## CaLa2PtO6 in P21/c
DFT-r2SCAN results
root-mean-square displacement of Ca along one axis at 298 K: 0.072 angstrom
root-mean-square displacement of La along one axis at 298 K: 0.078 angstrom
root-mean-square displacement of Pt along one axis at 298 K: 0.055 angstrom
root-mean-square displacement of O along one axis at 298 K: 0.091 angstrom

## CuPN2 in I-42d
DFT-r2SCAN results
highest phonon frequency ω_max: 1113 cm-1
frequency of the uppermost LO branch as q → 0: 1113 cm-1
centroid of the phonon DOS: 493 cm-1
Θ_D from the first moment of the phonon DOS: 947 K
largest frequency gap in the phonon band structure: 137 cm-1
vibrational energy at 0 K: 91.8 meV/atom